Simulation summary

According to r2SCAN+U shifted to the HSE06 gap, CrGeRuO6 in P42nm has a calculated absorption onset relative to the band gap of 0.02 eV, an energy at which direct absorption first reaches 10 per micrometre of 1.71 eV, an absorption coefficient at 589 nm from direct transitions of 11 per μm and an ideal solar cell efficiency η (thickness L = 0.5 μm, direct absorption) of 32.3 %. At the r2SCAN shifted to the HSE06 gap level, copper niobium sulfide (CuNbS<sub>2</sub>) in P6<sub>3</sub>/mmc shows a calculated absorption onset relative to the band gap of 0.88 eV, an energy at which direct absorption first reaches 10 per micrometre of 1.53 eV, an absorption coefficient at 589 nm from direct transitions of 25 per μm and an ideal solar cell efficiency η (thickness L = 0.5 μm, direct absorption) of 6.9 %. At the r2SCAN+rVV10 shifted to the HSE06 gap level, ordered K<sub>1.5</sub>Na<sub>0.5</sub>AgAs in Pm shows a calculated absorption onset relative to the band gap of 0.45 eV, an energy at which direct absorption first reaches 10 per micrometre of 2.19 eV and an ideal solar cell efficiency η (thickness L = 0.5 μm, direct absorption) of 17.5 %. At the r2SCAN shifted to the HSE06 gap level, calcium silver zinc fluoride (CaAgZn<sub>2</sub>F<sub>8</sub>) in I-4m2 shows a calculated absorption onset relative to the band gap of 0.07 eV, an energy at which direct absorption first reaches 10 per micrometre of 2.66 eV, an absorption coefficient at 589 nm from direct transitions of 0.00 per μm and an ideal solar cell efficiency η (thickness L = 0.5 μm, direct absorption) of 8.1 %. According to r2SCAN+rVV10 shifted to the HSE06 gap, MoS2 in P63/mmc has a calculated absorption onset relative to the band gap of 0.42 eV, an energy at which direct absorption first reaches 10 per micrometre of 2.18 eV, an absorption coefficient at 589 nm from direct transitions of 0.00 per μm and an ideal solar cell efficiency η (thickness L = 0.5 μm, direct absorption) of 14.8 %. At the r2SCAN shifted to the HSE06 gap level, Ag<sub>2</sub>GeO<sub>2</sub>F<sub>2</sub> in C2/m shows a calculated absorption onset relative to the band gap of 0.64 eV, an energy at which direct absorption first reaches 10 per micrometre of 4.19 eV, an absorption coefficient at 589 nm from direct transitions of 0.00 per μm and an ideal solar cell efficiency η (thickness L = 0.5 μm, direct absorption) of 6.4 %. According to r2SCAN+U shifted to the HSE06 gap, LiMo3O4(PO4)3 in P-1 has a calculated absorption onset relative to the band gap of 0.95 eV, an energy at which direct absorption first reaches 10 per micrometre of 4.48 eV, an absorption coefficient at 589 nm from direct transitions of 0.00 per μm and an ideal solar cell efficiency η (thickness L = 0.5 μm, direct absorption) of 7.2 %. At the r2SCAN+rVV10 shifted to the HSE06 gap level, HgInPSe in R3m shows a calculated absorption onset relative to the band gap of 0.05 eV, an energy at which direct absorption first reaches 10 per micrometre of 2.14 eV, an absorption coefficient at 589 nm from direct transitions of 9.6 per μm and an ideal solar cell efficiency η (thickness L = 0.5 μm, direct absorption) of 19.8 %. According to r2SCAN shifted to the HSE06 gap, Li<sub>2</sub>PrNpO<sub>2</sub>Se<sub>2</sub> in P4mm (remark: 4f levels left out) has a calculated absorption onset relative to the band gap of 0.27 eV, an energy at which direct absorption first reaches 10 per micrometre of 2.79 eV, an absorption coefficient at 589 nm from direct transitions of 0.00 per μm and an ideal solar cell efficiency η (thickness L = 0.5 μm, direct absorption) of 13.4 %. According to r2SCAN+U shifted to the HSE06 gap, Li3MoO4 in Pmmn has a calculated absorption onset relative to the band gap of 0.07 eV, an energy at which direct absorption first reaches 10 per micrometre of 3.18 eV, an absorption coefficient at 589 nm from direct transitions of 2.4 per μm and an ideal solar cell efficiency η (thickness L = 0.5 μm, direct absorption) of 23.0 %. At the r2SCAN+rVV10 shifted to the HSE06 gap level, Sb<sub>3</sub>AsS<sub>6</sub> in Cmc2<sub>1</sub> shows a calculated absorption onset relative to the band gap of 0.13 eV, an energy at which direct absorption first reaches 10 per micrometre of 2.56 eV, an absorption coefficient at 589 nm from direct transitions of 0.00 per μm and an ideal solar cell efficiency η (thickness L = 0.5 μm, direct absorption) of 16.6 %. According to r2SCAN shifted to the HSE06 gap+SOC, Y2GeAt2 in R-3m has a calculated absorption onset relative to the band gap of 0.82 eV, an energy at which direct absorption first reaches 10 per micrometre of 1.07 eV, an absorption coefficient at 589 nm from direct transitions of 23 per μm and an ideal solar cell efficiency η (thickness L = 0.5 μm, direct absorption) of 0.6 %. At the r2SCAN+rVV10 shifted to the HSE06 gap level, Tb4OsCl4 in C2/c (remark: 4f levels left out) shows a calculated absorption onset relative to the band gap of 0.28 eV, an energy at which direct absorption first reaches 10 per micrometre of 1.86 eV, an absorption coefficient at 589 nm from direct transitions of 15 per μm and an ideal solar cell efficiency η (thickness L = 0.5 μm, direct absorption) of 26.3 %. At the r2SCAN shifted to the HSE06 gap level, calcium copper zinc arsenide (Ca<sub>3</sub>Cu<sub>2</sub>Zn<sub>2</sub>As<sub>4</sub>) in P-3m1 shows a calculated absorption onset relative to the band gap of 1.07 eV, an energy at which direct absorption first reaches 10 per micrometre of 2.50 eV, an absorption coefficient at 589 nm from direct transitions of 3.9 per μm and an ideal solar cell efficiency η (thickness L = 0.5 μm, direct absorption) of 9.7 %. At the r2SCAN+rVV10 shifted to the HSE06 gap level, GdBiOSe<sub>2</sub> in P4/nmm shows a calculated absorption onset relative to the band gap of 0.02 eV, an energy at which direct absorption first reaches 10 per micrometre of 1.39 eV and an ideal solar cell efficiency η (thickness L = 0.5 μm, direct absorption) of 30.7 %. At the r2SCAN+rVV10 shifted to the HSE06 gap level, cesium lanthanum yttrium telluride (Cs<sub>3</sub>La<sub>2</sub>YTe<sub>6</sub>) in C2/m shows a calculated absorption onset relative to the band gap of 0.59 eV, an energy at which direct absorption first reaches 10 per micrometre of 2.82 eV, an absorption coefficient at 589 nm from direct transitions of 0.00 per μm and an ideal solar cell efficiency η (thickness L = 0.5 μm, direct absorption) of 6.7 %. At the r2SCAN+rVV10 shifted to the HSE06 gap level, rubidium protactinium vanadium telluride (Rb<sub>3</sub>PaV<sub>2</sub>Te<sub>6</sub>) in C2/m shows a calculated absorption onset relative to the band gap of 0.16 eV, an energy at which direct absorption first reaches 10 per micrometre of 2.33 eV, an absorption coefficient at 589 nm from direct transitions of 1.1 per μm and an ideal solar cell efficiency η (thickness L = 0.5 μm, direct absorption) of 20.1 %. At the r2SCAN+rVV10 shifted to the HSE06 gap level, radium yttrium silver sulfide (RaYAgS<sub>3</sub>) in C2/m shows a calculated absorption onset relative to the band gap of 0.69 eV, an energy at which direct absorption first reaches 10 per micrometre of 3.48 eV, an absorption coefficient at 589 nm from direct transitions of 0.010 per μm and an ideal solar cell efficiency η (thickness L = 0.5 μm, direct absorption) of 10.8 %. According to r2SCAN+rVV10 shifted to the HSE06 gap, Ga2Te2Se in Cc has a calculated absorption onset relative to the band gap of 0.27 eV, an energy at which direct absorption first reaches 10 per micrometre of 2.67 eV, an absorption coefficient at 589 nm from direct transitions of 0.26 per μm and an ideal solar cell efficiency η (thickness L = 0.5 μm, direct absorption) of 16.5 %. According to r2SCAN shifted to the HSE06 gap, copper aluminum tin selenide (CuAlSnSe<sub>4</sub>) in Imma has a calculated absorption onset relative to the band gap of 0.20 eV, an energy at which direct absorption first reaches 10 per micrometre of 1.76 eV, an absorption coefficient at 589 nm from direct transitions of 13 per μm and an ideal solar cell efficiency η (thickness L = 0.5 μm, direct absorption) of 19.8 %. At the r2SCAN shifted to the HSE06 gap level, AgBiOS in P4/nmm shows a calculated absorption onset relative to the band gap of 0.39 eV, an energy at which direct absorption first reaches 10 per micrometre of 2.57 eV, an absorption coefficient at 589 nm from direct transitions of 2.8 per μm and an ideal solar cell efficiency η (thickness L = 0.5 μm, direct absorption) of 19.5 %. At the r2SCAN shifted to the HSE06 gap level, AgCrSnSe3 in Cmcm shows a calculated absorption onset relative to the band gap of 0.50 eV, an energy at which direct absorption first reaches 10 per micrometre of 1.77 eV, an absorption coefficient at 589 nm from direct transitions of 22 per μm and an ideal solar cell efficiency η (thickness L = 0.5 μm, direct absorption) of 19.2 %. According to r2SCAN shifted to the HSE06 gap, Cs4TlPu3O12 in C2/m has a calculated absorption onset relative to the band gap of 0.43 eV, an energy at which direct absorption first reaches 10 per micrometre of 2.71 eV, an absorption coefficient at 589 nm from direct transitions of 0.00 per μm and an ideal solar cell efficiency η (thickness L = 0.5 μm, direct absorption) of 10.6 %. At the r2SCAN+rVV10 shifted to the HSE06 gap level, C<sub>4</sub>H<sub>10</sub>AuO<sub>2</sub>PSe<sub>2</sub> in Iba2 shows a calculated absorption onset relative to the band gap of 0.00 eV, an energy at which direct absorption first reaches 10 per micrometre of 2.58 eV, an absorption coefficient at 589 nm from direct transitions of 0.00 per μm and an ideal solar cell efficiency η (thickness L = 0.5 μm, direct absorption) of 12.3 %.